First-principles data

| Compound | Space group | Theory | Result |
|---|---|---|---|
| ordered Na₁.₅Li₀.₅BeH₄ | P-3m1 | DFT (r2SCAN) | electron density of states mass 1.3 m_e; effective density of conduction states at 300 K 3.6e+19 per cm³; distance to the next conduction band 0.69 eV; hole mass 2.1 m_e; hole density of states mass 5.1 m_e; effective density of valence states at 300 K 2.9e+20 per cm³ |
| Ag1 F4 Rh1 | C2/c | DFT (r2SCAN) | electron density of states mass 4.5 m_e; effective density of conduction states at 300 K 2.4e+20 per cm³; distance to the next conduction band 0.00 eV; hole mass 4.4 m_e; hole density of states mass 7.5 m_e; effective density of valence states at 300 K 5.1e+20 per cm³ |
| KLiTiN2 | C2/m | DFT (r2SCAN) | electron density of states mass 1.4 m_e; effective density of conduction states at 300 K 4.2e+19 per cm³; distance to the next conduction band 0.62 eV; hole mass 1.6 m_e; hole density of states mass 5.8 m_e; effective density of valence states at 300 K 3.5e+20 per cm³ |
| Br3 Cl1 Pd1 Rb2 | Amm2 | r2SCAN+rVV10 | electron density of states mass 1.5 m_e; effective density of conduction states at 300 K 4.4e+19 per cm³; distance to the next conduction band 3.98 eV; hole mass 6.0 m_e; hole density of states mass 7.0 m_e; effective density of valence states at 300 K 4.7e+20 per cm³ |
| Ba1 P1 Se4 Tl1 | P2₁/m | r2SCAN+rVV10 | electron density of states mass 0.62 m_e; effective density of conduction states at 300 K 1.2e+19 per cm³; distance to the next conduction band 0.79 eV; hole mass 0.82 m_e; hole density of states mass 2.3 m_e; effective density of valence states at 300 K 8.9e+19 per cm³ |
| Ca1 O1 | P6₃/mmc | DFT (r2SCAN) | electron density of states mass 0.45 m_e; effective density of conduction states at 300 K 7.7e+18 per cm³; distance to the next conduction band 3.04 eV; hole mass 0.98 m_e; hole density of states mass 1.5 m_e; effective density of valence states at 300 K 4.7e+19 per cm³ |
| Br1 Ca1 O4 Tc1 | C2/m | DFT (r2SCAN) | electron density of states mass 4.8 m_e; effective density of conduction states at 300 K 2.6e+20 per cm³; distance to the next conduction band 0.02 eV; hole mass 10 m_e; hole density of states mass 9.9 m_e; effective density of valence states at 300 K 7.9e+20 per cm³ |
| Br6 Li2 Os1 | P-31m | r2SCAN+rVV10 | electron density of states mass 6.5 m_e; effective density of conduction states at 300 K 4.2e+20 per cm³; distance to the next conduction band of its spin 0.02 eV; hole mass 8.9 m_e; hole density of states mass 11 m_e; effective density of valence states at 300 K 8.6e+20 per cm³ |
| Cd1 O9 Pu2 Rb3 | Cm | DFT (r2SCAN) | electron density of states mass 8.2 m_e; effective density of conduction states at 300 K 5.9e+20 per cm³; distance to the next conduction band of its spin 0.06 eV; hole mass 19 m_e; hole density of states mass 14 m_e; effective density of valence states at 300 K 1.3e+21 per cm³ |
| Au1 Br1 I2 Rb4 | P2/m | r2SCAN+rVV10 | electron density of states mass 1.4 m_e; effective density of conduction states at 300 K 4.4e+19 per cm³; distance to the next conduction band 0.70 eV; hole mass 5.5 m_e; hole density of states mass 6.6 m_e; effective density of valence states at 300 K 4.3e+20 per cm³ |
| C₇H₇NO₄S | P2₁/c | r2SCAN+rVV10 | electron density of states mass 6.6 m_e; effective density of conduction states at 300 K 4.2e+20 per cm³; distance to the next conduction band 0.00 eV; hole mass 24 m_e; hole density of states mass 11 m_e; effective density of valence states at 300 K 8.7e+20 per cm³ |
| Ba1 La1 Ni1 O6 Ru1 | I-4 | r2SCAN+U | electron density of states mass 10 m_e; effective density of conduction states at 300 K 8e+20 per cm³; distance to the next conduction band of its spin 0.04 eV; hole mass 4.0 m_e; hole density of states mass 5.3 m_e; effective density of valence states at 300 K 3e+20 per cm³ |
| Cs2AsBrCl6 | Fm-3m | r2SCAN+rVV10 | electron density of states mass 0.28 m_e; effective density of conduction states at 300 K 3.8e+18 per cm³; distance to the next conduction band 4.58 eV; hole mass 0.81 m_e; hole density of states mass 7.7 m_e; effective density of valence states at 300 K 5.4e+20 per cm³ |
| NaTl3Zn2F8 | P-3m1 | DFT (r2SCAN) | electron density of states mass 1.4 m_e; effective density of conduction states at 300 K 4.2e+19 per cm³; distance to the next conduction band 0.93 eV; hole mass 4.0 m_e; hole density of states mass 10 m_e; effective density of valence states at 300 K 8.3e+20 per cm³ |
| K2 O5 Os1 Sr1 | Immm | DFT (r2SCAN) | electron density of states mass 1.7 m_e; effective density of conduction states at 300 K 5.5e+19 per cm³; distance to the next conduction band of its spin 0.81 eV; hole mass 5.0 m_e; hole density of states mass 7.6 m_e; effective density of valence states at 300 K 5.3e+20 per cm³ |
| LaY3Mo4O14 | P-1 | r2SCAN+U | electron density of states mass 1.3 m_e; effective density of conduction states at 300 K 3.7e+19 per cm³; distance to the next conduction band of its spin 0.48 eV; distance to the conduction bottom of the other spin 1.26 eV; hole mass 2.3 m_e; hole density of states mass 2.5 m_e |
| AgBi2S3Cl | P21/m | DFT (r2SCAN) | electron density of states mass 0.36 m_e; effective density of conduction states at 300 K 5.4e+18 per cm³; distance to the next conduction band 0.52 eV; hole mass 0.70 m_e; hole density of states mass 2.4 m_e; effective density of valence states at 300 K 9.2e+19 per cm³ |
| CuIn2Se3I | Cm | r2SCAN+rVV10 | electron density of states mass 0.14 m_e; effective density of conduction states at 300 K 1.3e+18 per cm³; distance to the next conduction band 0.70 eV; hole mass 0.83 m_e; hole density of states mass 2.1 m_e; effective density of valence states at 300 K 7.5e+19 per cm³ |
| NaCoF3 | Pnma | r2SCAN+U | electron density of states mass 47 m_e; effective density of conduction states at 300 K 8.2e+21 per cm³; distance to the next conduction band of its spin 0.00 eV; hole mass 5.6 m_e; hole density of states mass 6.5 m_e; effective density of valence states at 300 K 4.1e+20 per cm³ |
| C1 F1 K1 Mn1 O3 | P-6c2 | r2SCAN+U | electron density of states mass 0.59 m_e; effective density of conduction states at 300 K 1.1e+19 per cm³; distance to the next conduction band of its spin 0.85 eV; hole mass 7.8 m_e; hole density of states mass 12 m_e; effective density of valence states at 300 K 1e+21 per cm³ |
| Cd(SH)Br | P63mc | r2SCAN+rVV10 | electron density of states mass 0.27 m_e; effective density of conduction states at 300 K 3.6e+18 per cm³; distance to the next conduction band 1.17 eV; hole mass 1.3 m_e; hole density of states mass 7.9 m_e; effective density of valence states at 300 K 5.6e+20 per cm³ |
| Ag1 As1 O6 Se1 | P312 | DFT (r2SCAN) | electron density of states mass 0.39 m_e; effective density of conduction states at 300 K 6.2e+18 per cm³; distance to the next conduction band 2.63 eV; hole mass 1.5 m_e; hole density of states mass 7.7 m_e; effective density of valence states at 300 K 5.4e+20 per cm³ |
| Al2 O10 Rb2 Si3 | Fdd2 | DFT (r2SCAN) | electron density of states mass 0.48 m_e; effective density of conduction states at 300 K 8.3e+18 per cm³; distance to the next conduction band 1.69 eV; hole mass 4.3 m_e; hole density of states mass 4.2 m_e; effective density of valence states at 300 K 2.1e+20 per cm³ |
| Ca1 Cu1 O6 Se2 | C2/c | DFT (r2SCAN) | electron density of states mass 21 m_e; effective density of conduction states at 300 K 2.4e+21 per cm³; distance to the next conduction band of its spin 0.00 eV; hole mass 44 m_e; hole density of states mass 15 m_e; effective density of valence states at 300 K 1.5e+21 per cm³ |
| C₂₆H₁₈I₂N₂Pd | P-1 | r2SCAN+rVV10 | electron density of states mass 6.0 m_e; effective density of conduction states at 300 K 3.7e+20 per cm³; distance to the next conduction band 0.09 eV; hole mass 9.2 m_e; hole density of states mass 6.2 m_e; effective density of valence states at 300 K 3.9e+20 per cm³ |
| Ge3 Nb1 O9 Rb1 | P-6c2 | DFT (r2SCAN) | electron density of states mass 2.2 m_e; effective density of conduction states at 300 K 8.3e+19 per cm³; distance to the next conduction band 0.03 eV; hole mass 3.4 m_e; hole density of states mass 8.5 m_e; effective density of valence states at 300 K 6.2e+20 per cm³ |
| Ac1 N5 Pa2 Zn1 | I4/mcm | DFT (r2SCAN) | electron density of states mass 1.1 m_e; effective density of conduction states at 300 K 3.1e+19 per cm³; distance to the next conduction band 0.70 eV; hole mass 0.73 m_e; hole density of states mass 1.2 m_e; effective density of valence states at 300 K 3.2e+19 per cm³ |
| F6 Li2 Rh1 | P4₂/mnm | DFT (r2SCAN) | electron density of states mass 7.3 m_e; effective density of conduction states at 300 K 4.9e+20 per cm³; distance to the next conduction band of its spin 0.00 eV; distance to the conduction bottom of the other spin 2.26 eV; hole mass 7.7 m_e; hole density of states mass 7.2 m_e |
| Cs3YPu2Se6 | C2/m | r2SCAN+rVV10 | electron density of states mass 19 m_e; effective density of conduction states at 300 K 2.1e+21 per cm³; distance to the next conduction band of its spin 0.00 eV; hole density of states mass 18 m_e; effective density of valence states at 300 K 1.9e+21 per cm³; distance to the next valence band of its spin 0.00 eV |
| Cs1 K3 Sb2 Zn1 | P6₃/mmc | r2SCAN+rVV10 | electron density of states mass 0.43 m_e; effective density of conduction states at 300 K 7.2e+18 per cm³; distance to the next conduction band 0.38 eV; hole mass 1.5 m_e; hole density of states mass 4.0 m_e; effective density of valence states at 300 K 2e+20 per cm³ |
| trirutile Li₂GeF₆ | - | DFT (r2SCAN) | electron density of states mass 0.85 m_e; effective density of conduction states at 300 K 2e+19 per cm³; distance to the next conduction band 0.88 eV; hole mass 4.2 m_e; hole density of states mass 3.8 m_e; effective density of valence states at 300 K 1.8e+20 per cm³ |
| Na3 Pu1 S6 V2 | C2/m | DFT (r2SCAN) | electron density of states mass 13 m_e; effective density of conduction states at 300 K 1.2e+21 per cm³; distance to the next conduction band of its spin 0.03 eV; distance to the conduction bottom of the other spin 1.34 eV; hole mass 3.0 m_e; hole density of states mass 4.1 m_e |